ThIrPd2 (No. 123) by DFT (r2SCAN) => volume 18.1 Å³ per atom
manganese tetrafluoride (No. 64) by hybrid DFT (HSE06) => calculated least direct gap 3.20 eV
Na2Be(CO3)2 (No. 2) by r2SCAN+rVV10 => net moment 0.00 μB per atom
CdZnSe2 (No. 186) by PBE+D4 (remark: doubtful: it includes the strain energy of another functional's geometry) => energy of formation -0.59 eV per atom
TlAgS (No. 62) by DFT (r2SCAN) => volume 24.3 Å³ per atom
BaB2O3F2 (No. 143) by DFT (PBE) => density 4.17 g/cm³, energy above competing phases 24 meV/atom, cohesive energy 6.19 eV/atom
CsCl-type MgLa, under uniaxial strain of +2% in the [001] direction by DFT-LDA => lowest optical phonon at the zone centre (negative if imaginary) 206.5 cm⁻¹
Hf2TiCN2 (No. 164) by DFT (r2SCAN) => volume 11.2 Å³ per atom
TiTaNb2 (No. 225) by DFT (r2SCAN) => density of states within about 0.2 eV of the Fermi level 1.787 states/eV per atom, mean Fermi velocity 4.220 10⁵ m/s, Drude plasma energy (mean over directions) 7.669 eV, resistivity times mean free path, ρλ (mean over directions) 4.138 10⁻¹⁶ Ω m²
alpha-lithium aluminum hexahydride by DFT (PBE) => density 1.02 g/cm³, energy above competing phases -23 meV/atom, cohesive energy 2.46 eV/atom [observed: density = 1.02 g/cm³]
Sr2Cd2Zn (Immm) by DFT (r2SCAN) => density 5.20 g/cm³, energy above competing phases 57 meV/atom, cohesive energy 1.71 eV/atom, states at Fermi level 0.62 per eV per atom
potassium metavanadate (No. 57) by DFT (r2SCAN) => electronic permittivity by r2SCAN 3.15